At the PET-OMAD-S (machine-learned potential) level, TaZnSi2 (P4/mmm) shows a cell volume of 57.56 Å³ and a number of atoms in the cell of 4.
According to r²SCAN, Ag₄AsPS₆ (Cm) has a cell volume (24 atoms) of 521.3 Å³.
At the r²SCAN+D3(BJ) level, MoReS₄ (P2₁/m) shows a volume of the unit cell of 217.6 Å³ and a number of formula units Z of 2.
At the r²SCAN level, Hf₂Ag (I4/mmm) shows a volume of the unit cell of 122.8 Å³ and a number of formula units Z of 2.
According to optB86b-vdW, Nd₂SbTe₅ (Amm2) has a conventional cell volume of 496.0 Å³ and a number of formula units Z of 2.
According to r²SCAN, V2O5 (Pbam) has a unit-cell volume (Z = 2) of 190.2 Å³.
According to r²SCAN, HfSiC₂ (R3m) has a volume of the unit cell (hexagonal axes, Z = 3) of 157.2 Å³ and a volume per atom of 13.10 Å³.
At the LDA+SOC level, RbNaMg₂P₂ (P4mm) shows a unit cell volume (6 atoms) of 140.6 Å³.
At the LDA level, Pb2CdO2I2 (C2/m) shows a unit cell volume (Z = 2) of 338.3 Å³.
According to r²SCAN, barium silicide (C2/m) has a cell volume of 312.2 Å³ and a number of atoms in the cell of 12.
According to r²SCAN+rVV10, CsC₆ (R-3m) has a volume of the conventional unit cell (hexagonal axes, 21 atoms) of 282.2 Å³.
According to PBE, NbZrO₄ (P-4m2) has a unit-cell volume (Z = 1) of 66.83 Å³.
At the PBE+D3(BJ) level, LiMgAs (Pnma) shows a conventional cell volume of 230.7 Å³ and a number of atoms in the cell of 12.
According to r²SCAN, Zr₂NbAl (Cmcm) has a volume of the conventional unit cell (16 atoms) of 316.8 Å³ and a volume per atom of 19.80 Å³.
At the SevenNet-0 (machine-learned potential) level, YPb₃ (Pm-3m) shows a unit cell volume of 117.0 Å³ and a number of atoms in the cell of 4.
According to PET-OMat-S (machine-learned potential), Ta₂W (P-3m1) has a cell volume V of 52.40 Å³, a number of formula units Z of 1 and a volume per atom of 17.47 Å³.
At the r²SCAN+rVV10 level, TiSn₂S₄ (Pbam) shows a unit cell volume of 346.4 Å³, a number of formula units Z of 2 and a volume per atom of 24.74 Å³.
According to PET-OMAD-S (machine-learned potential), Hf₆Ga₂N (P4/mmm) has a conventional cell volume of 160.3 Å³ and a number of formula units Z of 1.
According to LDA, Li2MgPb (Fm-3m) has a unit cell volume of 295.8 Å³, a number of atoms in the cell of 16 and a volume per atom of 18.48 Å³.
At the r²SCANh level, In₈Ga₁₆Al₇SbO₄₈ (C2) shows a unit-cell volume of 1784 Å³ and a number of atoms in the cell of 160.
At the PET-OMat-S (machine-learned potential) level, CdHgSSe (R3m) shows a cell volume V (hexagonal axes) of 341.2 Å³, a number of atoms in the cell of 12 and a volume per atom of 28.43 Å³.
At the LDA level, TaNbC₂ (P-6m2) shows a cell volume V of 44.53 Å³ and a number of formula units Z of 1.
According to rigid-ion Morse (force field), Ti3SnO8 (P2) has a conventional cell volume (12 atoms) of 129.1 Å³.
According to AM05, NaLuTe₂ (R-3m) has a unit cell volume (hexagonal axes, 12 atoms) of 360.2 Å³ and a volume per atom of 30.02 Å³.